Calculated properties

Crystal, Space group, Functional, Result
intermetallic Sc2HfIr2, P-3m1, r2SCAN, conventional cell volume 98.51 Å³; number of formula units Z 1
InAl5NAs5, P3m1, GFN1-xTB (tight binding), conventional cell volume 247.1 Å³; number of atoms in the cell 12
intermetallic Pd3Cu3Ga2, Pmmm, PET-OMat-S (machine-learned potential), conventional cell volume 110.8 Å³; number of atoms in the cell 8; volume per atom 13.85 Å³
intermetallic AgGa, P-6m2, PBEsol, conventional cell volume 33.09 Å³; number of atoms in the cell 2
LuCuO2, R-3m, r2SCAN+U, conventional cell volume (hexagonal axes) 174.1 Å³; number of atoms in the cell 12
cesium strontium manganese iodide (Cs2SrMnI6), Fm-3m, r2SCAN, conventional cell volume 1830 Å³; number of formula units Z 4; volume per atom 45.74 Å³
1T-PtSe2, P-3m1, vdW-DF-C09, conventional cell volume 61.59 Å³; number of formula units Z 1
MgCN2, R-3m, PET-MAD-S 1.6 (machine-learned potential), conventional cell volume (hexagonal axes) 130.6 Å³; number of atoms in the cell 12
lead titanium oxide (PbTiO3), Amm2, SevenNet-l3i5 (machine-learned potential), conventional cell volume 131.1 Å³; number of formula units Z 2
bcc Cu, -, r2SCAN, conventional cell volume (2 atoms) 22.96 Å³; volume per atom 11.48 Å³
Mg3Pt2Cd2, R-3m, optPBE-vdW, "conventional cell volume (hexagonal axes, Z = 3) 413.8 Å³; volume per atom 19.71 Å³"
Al5As3Se3, Cm, HSE06, conventional cell volume 529.5 Å³; number of atoms in the cell 22